Computed values

* antifluorite Na2Te: vdW-DF3-opt2 formation energy -0.93 eV per atom; vs lab value: formation enthalpy -349.4 kJ/mol (298 K)
* ordered In0.2Al0.8As0.6Sb0.4 in Imm2, #44: DFT-r2SCAN formation energy -0.41 eV per atom
* Nb2C in Pnma, #62: DFT-r2SCAN formation energy -0.59 eV per atom; vs lab value: Nb2C (Co2N type): formation enthalpy -44.5 kcal/mol (298 K)
* NiSbO4 in Cmmm, #65: DFT-r2SCAN formation energy -1.28 eV per atom
* Sr2MnPaO6 in I4/mmm: r²SCAN+U formation energy -3.19 eV per atom
* MgCaS2 in R-3m, #166: vdW-DF-cx formation energy -2.03 eV per atom
* Na5GaO4 in Pbca, #61: DFT-r2SCAN formation energy -1.70 eV per atom
* ordered In0.5Al0.5P0.5Sb0.5 in P2221, #17: DFT-PBEsol formation energy -0.18 eV per atom
* inverse spinel MgFe2O4 in Imma, #74: BEEF-vdW formation energy -1.77 eV per atom; vs lab value: MgFe2O4 (Fd-3m): formation enthalpy -1438 kJ/mol (298 K)
* ordered Hf0.5Ti0.5Te2 in C2/m, #12: r²SCAN+D3(BJ) formation energy -0.90 eV per atom
* wurtz-stannite Ag2ZnSiS4: DFT-r2SCAN formation energy -0.60 eV per atom
* half-Heusler LiCdSb: RPA@r²SCAN formation energy -0.46 eV per atom
* Ti6Ga2O in P-3m1, #164: DFT-r2SCAN formation energy -0.98 eV per atom
* Cs2SrB3CN2 in C2, #5: r²SCAN+rVV10 formation energy -0.70 eV per atom
* Ni8Pd in I4/mmm, #139: DFT-r2SCAN formation energy 0.02 eV per atom
* Y4InSe3 in R-3m, #166: DFT-r2SCAN formation energy -1.65 eV per atom
* CdWSe4 in P2/c, #13: DFT-PBEsol formation energy -0.19 eV per atom
* Cu2Ga2Te3S in C2: DFT-PBEsol formation energy -0.31 eV per atom
* LaPt3As in I4mm: DFT-r2SCAN formation energy -0.96 eV per atom
* Sr2USe4 in Pbam, #55: r²SCAN+rVV10 formation energy -2.02 eV per atom
* ordered Ga0.4Al0.6P0.2As0.8 in Imm2, #44: PET-OMat-S (machine-learned potential) formation energy -0.44 eV per atom
* GdScO3 in P63/mmc: DFT-PBEsol formation energy -3.59 eV per atom
* BaSrAuAl in R3m, #160: r²SCAN+rVV10 formation energy -0.47 eV per atom
* FeCo4In5 in P4/mmm, #123: PET-OMat-S (machine-learned potential) formation energy 0.17 eV per atom